Formula & Space group & Case & Theory & Remark & Result \\
\hline
La2InSi & Amm2 & - & DFT (r2SCAN) & metallic, and in good metals electrons carry most of the heat & electronic thermal conductivity by Wiedemann Franz at 300 K 6.8 W/(m K); bulk over shear modulus 1.63; longitudinal sound speed 4.27 km/s; transverse sound speed 2.48 km/s; mean sound speed 2.75 km/s; Debye temperature 265 K; minimum lattice thermal conductivity 0.54 W/(m K) \\
rhombohedral MnCoLa2O6 & - & neutral Co vacancy (V_{Co}), Co-rich & r2SCAN+U & - & formation energy 3.30 eV \\
yttrium platinum bismuth antimonide (Y2Pt2BiSb) & Pm & - & DFT (r2SCAN) & - & states at the Fermi level 0.003 per eV per atom \\
cubic double perovskite MoCaBa2O6 & - & - & DFT (r2SCAN) & - & shear modulus 68.5 GPa; Young's modulus 173 GPa \\
Cs4Pd & Im-3m & - & r2SCAN+rVV10 & - & shear modulus 2 GPa; Young's modulus 7 GPa \\
Y6C3Te2 & C2/m & neutral Te vacancy, Te-rich & DFT (r2SCAN) & - & unrelaxed formation energy 3.76 eV; change of net moment 0.9 μB \\
dysprosium nickel bismuth antimonide (Dy4Ni4BiSb3) & P-43m & - & DFT (PBEsol) & - & spin polarisation near the Fermi level -90.77 %; largest spin moment on one atom 4.807 μB \\
rubidium cerium rhodium sulfide (RbCeRhS3) & P2_1/m & - & r2SCAN+rVV10 & - & states at the Fermi level per eV per atom of its element (Ce 5d) 0.12; states at the Fermi level per eV per atom of its element (Ce 4f) 0.96; states at the Fermi level per eV per atom of its element (Rh 4d) 1.05; states at the Fermi level per eV per atom of its element (S 3p) 0.19 \\
BaAgZnBi2 & I-4m2 & - & r2SCAN+rVV10 & - & mean interband ε2 from 800 to 2500 nm 16 \\
Ba2PdGa3Sn4 & P-4m2 & - & DFT (r2SCAN) & - & quadrupole coupling size (Pd) 49.4 MHz; highest NQR line (Pd) 14.8 MHz \\
Al3CuPtNiZr3 & P-6 & - & DFT (r2SCAN) & metallic, and in good metals electrons carry most of the heat & electronic thermal conductivity by Wiedemann Franz at 300 K 14 W/(m K); bulk over shear modulus 2.07; longitudinal sound speed 5.72 km/s; transverse sound speed 3.10 km/s; mean sound speed 3.46 km/s; Debye temperature 403 K; minimum lattice thermal conductivity 1.0 W/(m K) \\
HfGeO4 & I-4m2 & - & SevenNet-0 (machine-learned potential) & - & lowest optical phonon at the zone centre (negative if imaginary) 122.8 cm⁻¹ \\
sodium copper fluoride (NaCu3F7) & C2/c & calculated at 300 K & DFT (r2SCAN) & - & lattice thermal conductivity (a) 2.0 W/(m K); lattice thermal conductivity (b) 1.2 W/(m K); lattice thermal conductivity (c) 2.3 W/(m K) \\
calcium vanadium bromide (Ca3VBr8) & R-3m & - & r2SCAN+U+rVV10 & - & formation energy -2.01 eV per atom \\
Ga2NAs & P3m1 & (11-20) plane strained biaxially by +1.5%, remaining dimensions unchanged & DFT (r2SCAN) & - & mean distance to the nearest neighbour 2.127 Å; shortest distance from N to its first shell of neighbours 1.953 Å; longest distance from N to its first shell of neighbours 2.184 Å \\
intermetallic Nb2VRu & P4/mmm & - & DFT (r2SCAN) & - & colour CIELAB (L*) 79; colour CIELAB (a*) 3; colour CIELAB (b*) 0.00; colour CIELAB (C*) 3 \\